Q: What does r²SCAN give for RbYO2 (space group R-3m)?
A: The total spin moment is 0.00 μB/formula unit.

Task: estimate the PBE result for CrPSe3 (space group C2/m).
Answer: total spin moment 0.00 μB/formula unit

Task: estimate the r²SCAN+U+rVV10 result for FeAsO3 (space group R-3).
Answer: total magnetic moment per formula unit 0.00 μB

Task: estimate the r²SCAN result for Sc5GaS4 (space group I4/m).
Answer: magnetic moment 0.00 μB/formula unit